Simulation summary

At the HSE12s level, TbYCuInC in Pmm2 (SL with (m, n) = (2, 2)) shows a calculated VBM–CBM gap of 0.0 eV.
According to r2SCAN+rVV10, MgSn5Br12 in C2/m has a Sn 5s electron count per atom (filled states) of 2.0, an occupied Sn 5s band center relative to the valence band maximum of -4.97 eV, a Sn 5p electron count per atom (filled states) of 1.4, a Br 4p electron count per atom (filled states) of 5.4 and an occupied Br 4p band center relative to the valence band maximum of -2.44 eV.
At the r2SCAN with spin–orbit coupling level, Rb2PbUO6 in Fm-3m shows a valence-band spin-splitting energy of 0.00 meV, a linear spin-splitting coefficient for holes of 0.00 eV Å, an energy separation of the spin-split conduction bands of 0.00 meV and a conduction-band spin-splitting coefficient α of 0.00 eV Å.
According to HSE06 hybrid DFT, Mo2Pt3Ni in P-6m2 (remark: doubtful: the cells may be in different spin or electronic states, so their differences needn't come from the stated change) has a density of states within about 0.2 eV of the Fermi energy of 0.701 states/eV per atom.
At the OFR2 level, NiGe in P213 (remark: doubtful: the average over energy may be far from the value at the Fermi level itself, and can even change the other way) shows a density of states within about 0.2 eV of the Fermi energy of 0.411 states/eV per atom.
At the r2SCAN+U level, PrCrTeO6 in P-31c shows a mean Pr on-site force constant of 161 N/m, a mean Cr on-site force constant of 393 N/m, a mean Te on-site force constant of 746 N/m and a mean O on-site force constant of 231 N/m.
According to r2SCAN+U, Rb3NiO3 in Cmcm has a formation energy relative to the convex hull of 30 meV atom⁻¹ and a theoretical density of 4.00 g/cm3.
At the HISS level, the (010) Ti2VSi3 surface in Amm2 (7.5 Å thick layer) (remark: doubtful: it includes the strain energy of another functional's geometry) shows a γ_surf of 2.3 J/m².